6-manganese tetraphosphide by r2SCAN+SOC (remark: The undoped crystal's own electrons and holes change the coefficient by 10 μV/K or more up to 10¹⁸ per cm³ at 600 K and up to 10¹⁹ at 900 K, and the second set's often at heavier doping and lower temperature too. Those values hang on the gap, and on giving electrons and holes the same relaxation time. r2SCAN usually makes a gap too narrow) → undoped conductivity over relaxation time (600 K) 0.0092 ×10¹⁸ per Ω m s, undoped conductivity over relaxation time (900 K) 0.14 ×10¹⁸ per Ω m s